{"compound": "tetragonal LuO4Sb", "space_group": "I41/a", "method": "r²SCAN+D3(BJ)-ATM", "formation energy from the elements [eV per atom]": -2.59}
{"compound": "tetragonal Ag2MgSiTe4", "space_group": "I-42m", "system": "negative charge carriers (e⁻)", "method": "r²SCAN + spin-orbit coupling", "remark": "The undoped crystal's own electrons and holes change the coefficient by 10 μV/K or more up to 10¹⁸ per cm³ at 900 K, and the second set's often at heavier doping and lower temperature too. Those values hang on the gap, and on giving electrons and holes the same relaxation time. r2SCAN usually makes a gap too narrow. HSE06 gives these bands a gap of 1.22 eV", "Seebeck coefficient α for a doping density of 1e+18/cm³ at 600 K [μV K⁻¹]": -482, "Seebeck coefficient α for a doping density of 1e+19/cm³ at 600 K [μV K⁻¹]": -300, "Seebeck coefficient α for a doping density of 1e+20/cm³ at 600 K [μV K⁻¹]": -165, "Seebeck coefficient α for a doping density of 1e+21/cm³ at 600 K [μV K⁻¹]": -73}
{"compound": "Zr3Rh4", "space_group": "R-3", "method": "DFT (r2SCAN)", "superconducting gap parameter Δ [meV]": 0.49, "superconducting gap spread [%]": 48, "London magnetic penetration depth [nm]": 100, "SC coherence length (ξ) [nm]": 61, "γ (with electron-phonon mass enhancement) [mJ/(K² mol of formula units)]": 19, "electronic density of states N(E_F) for both spin directions [per eV per atom]": 0.63}
{"compound": "tetragonal ordered Zr0.5Ti0.5Co", "space_group": "P4/mmm", "method": "r²SCAN + spin-orbit coupling", "anisotropy constant K [MJ/m³]": -0.13, "MAE [meV per magnetic atom]": -0.024, "spin magnetisation [T]": 0.38}
{"compound": "tetragonal Ge2LaMg", "space_group": "P4/mmm", "method": "hybrid DFT (HSE06)", "Debye temperature from elastic constants [K]": 301.8}
{"compound": "Cu2HgSiSe3S", "space_group": "Cm", "method": "PET-MAD-S 1.6 (machine-learned potential)", "transverse acoustic velocity v_T in polycrystalline form [km/s]": 2.066, "Debye temperature from elastic constants [K]": 247.2}
{"compound": "hexagonal SiSrZn", "space_group": "P63/mmc", "system": "negative charge carriers (e⁻)", "method": "r²SCAN + spin-orbit coupling", "remark": "The undoped crystal's own electrons and holes change the coefficient by 10 μV/K or more up to 10²¹ per cm³ at 300 K, up to 10²¹ at 600 K and up to 10²¹ at 900 K, and the second set's often at heavier doping and lower temperature too. Those values hang on the overlap, and on giving electrons and holes the same relaxation time. r2SCAN can close a real gap. HSE06 gives these bands no gap", "maximum power factor divided by relaxation time at 600 K [×10¹⁰ W/(m K² s)]": 5.0, "maximum power factor divided by relaxation time at 900 K [×10¹⁰ W/(m K² s)]": 8.5}
{"compound": "monoclinic Ag2CuFeO4", "space_group": "P2/m", "system": "applied [010]–[001] shear of +2.25%", "method": "DFT (PBEsol)", "magnetic moment [μ_B/atom]": 0.14}